Simulation summary

PET-OMat-S (machine-learned potential) run on La3RhAl3Ge2 (No. 189) (remark: without LO-TO splitting) finished: highest optical phonon frequency at Γ = 287 1/cm
HSE06 + SOC run on Cd2TeS (No. 115) finished: electrical conductivity per relaxation time σ/τ of the undoped material at 600 K = 3.4e-05 ×10¹⁸ per Ω m s, electrical conductivity per relaxation time σ/τ of the undoped material at 900 K = 0.0029 ×10¹⁸ per Ω m s
r2SCAN+rVV10 and r2SCAN run on LiI (No. 186) finished: elastic stiffness constant C11 = 24.5 GPa, elastic stiffness constant C12 = 14.2 GPa, elastic stiffness constant C13 = 12.4 GPa, elastic stiffness constant C33 = 27.1 GPa, elastic stiffness constant C44 = 4.8 GPa
r²SCAN run on antifluorite Be2B finished: bulk elastic modulus = 148 GPa [measured: bulk modulus = 152 GPa (ceramic, contains BeO and BeB2 impurities, some porosity)]
r²SCAN run on Ca2PtIrO6 (C2/m) finished: ΔE_f = -1.85 eV atom⁻¹
r²SCAN run on CdIn2SiAs2P2 (No. 42) finished: hole effective mass (harmonic mean over directions) = 0.277 mₑ, maximum zone-centre phonon frequency ω_max of the modelled cell = 441.0 1/cm, energy of mixing ΔE_mix (reference states: CdIn2SiAs4 and CdIn2SiP4, both in space group I-42m) = 6.036 meV/atom
r²SCAN run on Y3InO (No. 221) finished: theoretical VBM–CBM gap = 0.00 eV
r²SCAN run on SrIrAl2 (No. 63) finished: mean Bader charge on strontium atoms = 1.35 e, mean Bader charge on iridium atoms = -4.19 e, mean Bader charge on aluminum atoms = 1.42 e